- orthorhombic Ag5(SeO4)F2 (space group Amm2): r²SCAN N(EF) 0.074 per eV per atom
- monoclinic Ni2RhPt6 (space group C2/m): r²SCAN N(EF) 0.72 per eV per atom
- monoclinic Eu2YbTaO6 (space group C2/m): r²SCAN N(EF) 1.17 per eV per atom
- rhombohedral Pd4GaAl3 (space group R-3m): r²SCAN N(EF) 0.30 per eV per atom
- tetragonal La2AgIn8 (space group P4/mmm): r²SCAN N(EF) 0.42 per eV per atom
- tetragonal Sc3NiZn2 (space group P4/mmm): r²SCAN N(EF) 0.67 per eV per atom
- Cu2Si (space group Cmcm): r²SCAN N(EF) 0.16 per eV per atom
- orthorhombic YTa3C4 (space group Cmmm): r²SCAN N(EF) 0.27 per eV per atom
- Ca4Pt3Au (space group P4/mmm): r²SCAN N(EF) 0.21 per eV per atom
- tetragonal LiY4Se5 (space group I4/m): r²SCAN N(EF) 0.32 per eV per atom
- tetragonal Pd12Au3Sb (space group P4/mmm): r²SCAN N(EF) 0.98 per eV per atom
- cubic Sr2MgAl (space group Fm-3m): r²SCAN N(EF) 0.70 per eV per atom
- orthorhombic Fe6BC (space group Pmc21): r²SCAN N(EF) 0.54 per eV per atom
- HfTi6Bi (space group Amm2): r²SCAN N(EF) 1.04 per eV per atom
- Ca2MgRh4P3 (space group P-4m2): r²SCAN N(EF) 0.36 per eV per atom
- tetragonal MoIr3Al2 (space group P4/mmm): r²SCAN N(EF) 0.19 per eV per atom
- Pd5Ge2 (space group C2/c): r²SCAN N(EF) 0.30 per eV per atom
- orthorhombic Sr2IrGe (space group Amm2): r²SCAN N(EF) 0.48 per eV per atom
- orthorhombic Ti8MnGa2 (space group Immm): r²SCAN N(EF) 0.59 per eV per atom
- MgPd2 (space group I4/mmm): r²SCAN N(EF) 0.30 per eV per atom
- tetragonal La5Ni2Al (space group I4/mcm): r²SCAN N(EF) 0.81 per eV per atom
- orthorhombic WRhPt (space group Imm2): r²SCAN N(EF) 0.53 per eV per atom
- La2CrC2 (space group C2/m): r²SCAN N(EF) 0.35 per eV per atom
- tetragonal DyPt2Si2 (space group I4/mmm): r²SCAN N(EF) 0.52 per eV per atom